| compound | space group | theory | energy lowering from the most stable collinear to a spiral spin structure [meV per magnetic atom] | magnitude of the spin-spiral wave vector q [° per nm] | modulation period of the spiral spin structure [Å] |
|---|---|---|---|---|---|
| NaFeGa4O8 | Pm | r²SCAN+U | 8.2 | 402 | 9 |